{"formula": "BaP2O6", "sg": "P212121", "case": "at 600 K", "xc": "DFT-r2SCAN", "heat-carrier mean free path (median) [nm]": 1.6, "κ-weighted median phonon speed [km/s]": 2.0, "median phonon lifetime (heat-carrying modes) [ps]": 1.0}
{"formula": "ordered CdTe₀.₂₅S₀.₇₅", "sg": "R3m, rhombohedral", "case": "temp. 300 K", "xc": "r2SCAN+rVV10", "heat-carrier mean free path (median) [nm]": 35, "κ-weighted median phonon speed [km/s]": 1.6, "median phonon lifetime (heat-carrying modes) [ps]": 23}
{"formula": "aluminium sulfide", "sg": "Cc, monoclinic", "case": "temp. 600 K", "xc": "DFT-r2SCAN", "heat-carrier mean free path (median) [nm]": 40, "κ-weighted median phonon speed [km/s]": 3.1, "median phonon lifetime (heat-carrying modes) [ps]": 12}
{"formula": "barium nickel pyrophosphate", "sg": "P1̄, triclinic", "case": "temp. 600 K", "xc": "r2SCAN+U", "heat-carrier mean free path (median) [nm]": 7.3, "κ-weighted median phonon speed [km/s]": 2.5, "median phonon lifetime (heat-carrying modes) [ps]": 2.7}